Formula, Symmetry, Method, Magnetic moment per atom [μ_B/atom]
La2Si2Sb, R-3m, DFT-r2SCAN, 0.0